Computed values

At the DFT (r2SCAN) level, an ultrathin sheet of Al2SSe shows an electron effective mass of 0.53 electron masses.
According to DFT (r2SCAN), AuPd2 in Immm has a theoretical band gap of 0.00 eV.
At the r²SCAN with HSE06 band edges level, the O_i defect in O6PbTi2 in C2/m (chemical potentials set by the host's decomposition products) shows a formation energy with Fermi level in mid gap of 0.85 eV.
According to r²SCAN+rVV10, amorphous Sb42As11Se47 (remark: a learned potential made the glass; its conductivities tend to be high) has a Cahill-Pohl minimum thermal conductivity at 300 K of 0.27 W/(m K), a Cahill-Pohl minimum thermal conductivity at high temperature of 0.28 W/(m K), a longitudinal speed of sound of 2.32 km/s and a transverse speed of sound of 1.24 km/s.